Calculated properties

According to HSE06, SSe2Zr2 (space group Immm) has a calculated VBM–CBM gap of 0.00 eV. At the r2SCAN level, Hf3Mn4Ta (space group P4/mmm) shows a slope of ln(magnetic moment) vs. ln(volume) of 1.08 and an inverse volume compressibility of 127 GPa. According to r2SCAN, the complex formed by an arsenic substitutional on nitrogen and a scandium substitutional on gallium in gallium nitride (GaN) has a (+2/+1) double donor level above the valence band of -0.30 eV and a (+1/0) donor level above the valence band of 0.12 eV. According to r2SCAN, SrSnGeO5 (space group C2/c) (at 600 K) has a grain-interior phonon thermal conductivity parallel to a at 100 nm grain size of 2.0 W m⁻¹ K⁻¹, a phonon thermal conductivity in the b direction inside one 100 nm grain of 1.9 W m⁻¹ K⁻¹ and a grain-interior phonon thermal conductivity parallel to c at 100 nm grain size of 1.8 W m⁻¹ K⁻¹. According to r2SCAN, Cu2Au4GaSb (space group R-3m) has a 3d-projected electron count per Cu site in the occupied bands of 9.8, an occupied Cu 3d band center relative to the Fermi level of -2.64 eV, a 5d-projected electron count per Au site in the occupied bands of 9.7, an occupied Au 5d band center relative to the Fermi level of -5.09 eV, a 4s-projected electron count per Ga site in the occupied bands of 1.4 and an occupied Ga 4s band center relative to the Fermi level of -7.12 eV. According to r2SCAN+D3(BJ), HfPt2Se4Te4Zr (space group Cm) has a crystal density of 7.969 g/cm³, an average nearest-neighbor distance of 2.668 Å, a unit-cell parameter a of 24.86 Å, a b lattice parameter of 3.866 Å, a unit-cell parameter c of 6.690 Å and a β (conventional cell) of 105.6 °. According to r2SCAN, NaLaGa4S8 (space group Fddd) has a conduction-band density-of-states effective mass of 0.78 m_0, an effective conduction band density of states (300 K) of 1.7e+19 cm⁻³, an E_CB2 − E_CB1 of 0.43 eV, an effective mass (holes) of 1.5 m_0, a density of states effective mass of holes of 1.8 m_0 and an effective density of states in the valence band at 300 K of 5.9e+19 cm⁻³. According to r2SCAN with HSE06 band edges, an arsenic substitutional on germanium in GeNb2O6 (space group Cc) (optimal growth conditions for forming the defect) (remark: further charges may be stable) has a defect formation energy at the valence band maximum (q = +1) of -0.88 eV and a defect formation energy at the valence band maximum (q = 0) of 1.46 eV. At the r2SCAN level, GeNbS2 (space group P6_3/mmc) shows a density of states at the Fermi energy of 0.29 per eV per atom. According to r2SCAN, BaCa2H14Ti2 (space group I4/mmm) (at T = 600 K) has an a-axis phonon thermal conductivity κph of 3.5 W m⁻¹ K⁻¹, a b-axis lattice thermal conductivity of 3.5 W m⁻¹ K⁻¹ and a κph ∥ c of 3.9 W m⁻¹ K⁻¹. According to HSE06 + spin-orbit coupling, p-type carriers in BeHg3Se4 (space group I-42m) has a maximum power factor per unit relaxation time (PF/τ) for Seebeck magnitudes ≥ 100 μV/K at 300 K of 6.3 ×10¹⁰ W/(m K² s) and a maximum power factor per unit relaxation time (PF/τ) for Seebeck magnitudes ≥ 100 μV/K at 600 K of 25 ×10¹⁰ W/(m K² s). According to r2SCAN+rVV10, thulium nitrate (Tm(NO3)3) (space group P2_1/c) has an elastic stiffness C46 of -0.2 GPa. At the r2SCAN+U level, Mg7O8V (space group Pmmm) shows a largest local moment of 2.20 Bohr magnetons, a magnetization of 0.00 T and a magnetic energy difference ΔE = E_other − EFM (lowest-energy other order) of -142 meV per magnetic atom. At the PBEsol level, ZrTaSn2S8 (space group C2/m) (remark: without LO-TO splitting) shows an ω_max(Γ) of 348 cm-1. At the r2SCAN level, LiTiPtIn (space group P4/nmm) shows a cell volume per atom of 16.6 Å3/atom. At the PET-MAD-S 1.6 (machine-learned potential) level, AsBaClMg (space group P4/nmm) shows a cell volume per atom of 27.8 Å3/atom. According to MACE-MPA-0 (machine-learned potential), Mo2IrCo5 (space group Amm2) has a cell volume per atom of 12.2 Å3/atom. At the r2SCAN+rVV10 level, AlO8Pt3 (space group R-3m) shows a ΔHf of -1.05 eV per atom. According to r2SCAN+U, Mg2Ti7O15 (space group P21/m) has a cell volume per atom of 11.5 Å3/atom. According to r2SCAN+rVV10 with HSE06 band edges, a vacancy on the indium sublattice in Al2As3In (space group Cc) (remark: further charges may be stable) has a spectral width of the emission at T = 300 K (h⁺ capture, initial q = 0) of 0.30 eV. At the r2SCAN level, FeNi6Pd (space group P-6m2) shows a distance between nearest nickel atoms of 2.47 Å, a closest Fe–Ni contact distance of 2.53 Å and a closest Ni–Pd contact distance of 2.53 Å. At the HSE06 level, orthorhombic perovskite barium metaplumbate shows a calculated Eg^dir of 0.50 eV, a calculated band gap in the presence of spin-orbit coupling of 0.48 eV and a calculated minimum vertical band gap in the presence of SOC of 0.48 eV. According to HSE06 + spin-orbit coupling, AsCdPSn (space group Cc) has an intrinsic S at 600 K of -455 μV K⁻¹ and an intrinsic S at 900 K of -292 μV K⁻¹. According to DD-r2SCANH with spin-orbit coupling, Ag2In2S3Te (space group C2) has a calculated VBM–CBM gap of 1.49 eV. At the r2SCAN+rVV10 level, Ac2K3NpS6 (space group C2/m) shows a net magnetization of 0.00 μ_B/atom. According to r2SCAN, PSn2Ti6 (space group P-62m) has an unscreened Drude plasma energy of 2.38 eV, an unscreened plasma energy (minimum over polarisation directions) of 1.60 eV, a position of the lowest plasmon resonance of 17.42 eV, a plasmonic FOM (−Re ε/Im ε) at 633 nm of 0.23, a percentage of solar radiation absorbed by an opaque slab of 44 % and a visible light transmittance of a 10 nm film of 30 %. At the r2SCAN+rVV10 level, the (110) surface of BaPdS2 (space group Cmcm) (ending in Ba over S, from the bulk band edges) shows a surface electron affinity χ of 3.15 eV. At the HSE06 level, N2Si (space group Pa-3) (uniaxial strain ∥ [111]: +2%) shows a calculated lowest direct band-gap energy E_dir of 7.101 eV. At the OFR2 level, Cl5MoORb2 (space group I4mm) ((110)-plane biaxial strain: +1%) shows a largest on-site spin moment of 0.831 Bohr magnetons. According to r2SCAN + spin-orbit coupling, Ca3TaAs3O (space group Pnma) has a spin splitting ΔEVB of 0.00 meV, a valence-band linear Rashba/Dresselhaus spin-splitting coefficient of 0.00 eV Å, a conduction band spin-splitting energy of 0.00 meV and a spin-splitting parameter α of the conduction band of 0.00 eV Å. According to r2SCAN, Cu2MgSe2 (space group P-3m1) has a calculated VBM–CBM gap of 0.97 eV. At the r2SCAN level, La6Ga2Al (space group Immm) shows a distance between nearest gallium atoms of 2.59 Å, a closest La–Ga contact distance of 3.10 Å and a closest La–Al contact distance of 3.29 Å.